Simulation summary

Calculations on Ba₂MoO₅ (space group P1) with r²SCAN yield a G of 19.4 GPa, a Young's modulus of 50.6 GPa, a Poisson's ratio ν of 0.30, a density of 4.81 g/cm3, a bulk modulus of 42.8 GPa and a universal elastic anisotropy index of 0.99.